{"formula": "rhombohedral Au2HgIn2Sn", "sg": "R3m, #160", "xc": "r²SCAN", "total spin moment [μB per formula unit]": 0.00}